First-principles data

* 1T-tin diselenide, ε_[1-100] = +1.5%, uniaxial: QSGW calculated smallest direct gap 1.972 eV; vs observed: unstrained SnSe2 (CdI2 type, P-3m1): smallest direct gap 1.97 eV (single crystal, 77 K, allowed direct transitions, optical absorption edge)
* Pd₂Ca₃Si₄ (space group C2/m, #12): r2SCAN ⟨V_Bader⟩(Ca) 13.5 Å3, ⟨V_Bader⟩(Pd) 23.3 Å3, ⟨V_Bader⟩(Si) 22.8 Å3
* V₂BiO₆ (space group P-1, #2): r²SCAN+DMFT at 600 K magnetic-ion share of the DMFT DOS at the gap edge where that share is smaller (0 if gapless or if a wide band sets the gap) 40 %
* Ti₂ZrPb₃O₉ (space group Cm, #8), negative charge carriers (e⁻): HSE06 + SOC S at carrier concentration 1e+18 cm⁻³ and T = 900 K -726 uV/K, S at carrier concentration 1e+19 cm⁻³ and T = 900 K -528 uV/K, S at carrier concentration 1e+20 cm⁻³ and T = 900 K -331 uV/K
* stibnite antimony trisulfide: PBE0 G_iso 11.5 GPa, isotropic Young's modulus 28.2 GPa, effective isotropic Poisson ratio 0.226, elastic stiffness constant C11 13.4 GPa, elastic stiffness constant C12 9.1 GPa, elastic stiffness constant C13 6.0 GPa
* RuPtSrO₆ (space group P312, #149): r2SCAN Curie point 96 K, magnetic transition temperature (MFA) 129 K, asymptotic Curie temperature 129 K, total magnon bandwidth W_mag 51 meV
* L12 Pd₃Fe, (110)-plane biaxial strain: +3%: PBEsol net magnetic moment μ 1.08 μB per atom; vs observed: unstrained Pd3Fe (Cu3Au type, Pm-3m): saturation moment per atom 1.09 μB (0 K, ordered state)
* Re₃Ba₅O₁₅F (space group P6₃cm, #185): r2SCAN calculated lowest direct energy gap with spin–orbit effects 3.03 eV